Computed values

According to SCAN, ordered Si0.5Sn0.5 (space group P3m1) has a unit cell volume (6 atoms) of 161.6 Å³ and a volume per atom of 26.93 Å³.